Simulation summary

FrV3O6(TeO3)2 in P63
functional: r²SCAN
formation energy per atom: -2.03 eV atom⁻¹

Mn2Ni4ZnAl in #123
functional: r²SCAN
maximum local magnetic moment: 3.68 μB
saturation magnetization: 1.22 T
Fermi-level spin polarization magnitude: 46 %
energy by which FM order is favored over the best competing order: 64 meV per magnetic atom

alpha-BiBr
functional: r²SCAN+rVV10
highest hole effective mass in any crystal direction: 2.58 m_0
vertical energy spacing from the valence band edge to the next band below: 0.10 eV
closest approach in energy of the next band to the lowest conduction band in the vicinity of the CBM: 0.01 eV
smallest separation ΔE_min to the next band for near-edge hole states: 0.03 eV
max(⟨me*⟩, ⟨mh*⟩): 0.62 m_0

Os2OCl8 in #2
functional: r²SCAN+rVV10
ρ_calc: 4.46 g/cm^3
cohesive energy (E_coh): 3.50 eV atom⁻¹